r²SCAN predicts that BrRe3S4 (space group P21/c) has a distance to the next valence band of 0.00 eV.